Ca$_{5}$B$_{3}$O$_{9}$Cl (C222$_{1}$) / PBE0 / total magnetic moment: 0.00 μB/formula unit